| crystal | space group | system | theory | remark | result |
|---|---|---|---|---|---|
| tetragonal Pt4 Rh1 Ru1 | P4/mmm, tetragonal | - | r²SCAN | - | modulus of rigidity 112 GPa; Young's modulus 295 GPa; Poisson ratio 0.32; calculated density 18.4 g/cm^3; bulk modulus 273 GPa; universal elastic anisotropy (A_U) 0.14 |
| S1 Zn1 | - | As diffusing interstitially, zinc-blende, q = -1 | r²SCAN | this method missed its lab check | ΔE_m for three-dimensional migration 0.59 eV |
| orthorhombic Nb3 Ru1 | Cmcm, orthorhombic | under biaxial strain of +3% in the (001) plane | r²SCAN | - | volume per atom 17 A^3/atom |
| rhombohedral PdCoO2(01-12) on a hexagonal TaB2(10-11) substrate | - | - | r2SCAN+rVV10 | - | interface separation energy 2.17 J/m²; shortest distance across the interface 1.48 angstrom; contact potential difference Φ(film) − Φ(substrate) 0.55 eV |